r2SCAN+U+rVV10 predicts that tetragonal Cs₂CuCdCl₆ in I4/mmm has a cell volume V of 536.6 Å³ and a number of formula units Z of 2.
PET-OMat-S (machine-learned potential) gives orthorhombic Y₆RuRh₅ in Cmmm a cell volume V of 482.1 Å³, a number of atoms in the cell of 24 and a volume per atom of 20.09 Å³.
DFT-r2SCAN gives monoclinic Ti₃Zn₆SiGe₂ in C2/m a cell volume V (24 atoms) of 346.9 Å³ and a volume per atom of 14.45 Å³.
HSEsol predicts that rhombohedral WBSe₃ in R3m has a cell volume V (hexagonal axes) of 569.7 Å³ and a number of atoms in the cell of 30.
DFT-r2SCAN gives orthorhombic LaMn₆Al₆ in Imm2 a cell volume V (Z = 2) of 424.6 Å³ and a volume per atom of 16.33 Å³.
DFT-r2SCAN predicts that tetragonal Ca₂TaPt₃Ge₄ in P4̄m2 has a cell volume V (10 atoms) of 190.7 Å³.
DFT-r2SCAN gives cubic CsScO₂ in Fd3̄m a cell volume V of 732.5 Å³ and a number of atoms in the cell of 32.
DFT-r2SCAN predicts that ScInGa2O6 in P-3m1 has a cell volume V of 112.5 Å³, a number of formula units Z of 1 and a volume per atom of 11.25 Å³.
r2SCAN+U gives rhombohedral Bi₂NiAlO₆ in R3 a cell volume V (hexagonal axes) of 352.5 Å³ and a number of atoms in the cell of 30.
DFT-r2SCAN gives tetragonal TiTaW₆Hg in P4/nmm a cell volume V of 299.9 Å³, a number of atoms in the cell of 18 and a volume per atom of 16.66 Å³.
PET-OMat-S (machine-learned potential) predicts that orthorhombic ordered Mg₀.₇₅Zn₀.₂₅O in Pmm2 has a cell volume V (8 atoms) of 92.00 Å³.
DFT-HSE06 predicts that CuBeGaTe3 in C2221 has a cell volume V of 618.5 Å³ and a number of atoms in the cell of 24.
vdW-DF-C09 gives CsSbN2 in Fd-3m a cell volume V of 732.8 Å³ and a number of atoms in the cell of 32.
SevenNet-l3i5 (machine-learned potential) gives orthorhombic Pt₄Pd₃Al in Fmmm a cell volume V (Z = 4) of 488.7 Å³.
DFT-r2SCAN predicts that orthorhombic Ga₅AlSb₆ in C222 has a cell volume V of 695.4 Å³, a number of atoms in the cell of 24 and a volume per atom of 28.97 Å³.
DFT-r2SCAN gives tetragonal MgNiZn in I4mm a cell volume V (6 atoms) of 84.54 Å³.